| compound | space group | functional | remark | net magnetisation [μB per formula unit] |
|---|---|---|---|---|
| NaCrSn₂O₆ | C2/c, monoclinic | r2SCAN meta-GGA | another spin order may be lower | 3.0 |
| ErIr₂Al₃ | P6/mmm, hexagonal | r2SCAN meta-GGA | 4f moments left out | 0.00 |
| PbZnO₂ | Pbca, orthorhombic | r2SCAN meta-GGA | - | 0.00 |
| SrPdFeBi₂ | F222, orthorhombic | r2SCAN meta-GGA | - | 0.00 |
| MnRu2Sb | Fm-3m | HSE06 hybrid DFT | other calculations of this phase find no net moment | 4.24 |
| W₃ReGa₂C | Fd3̄m, cubic | DFT (PBEsol) | - | 0.00 |
| CsCdBr3 | I4/mcm | r2SCAN meta-GGA | - | 0.00 |
| UAuSi | P-6m2 | DFT (PBE) | - | 0.00 |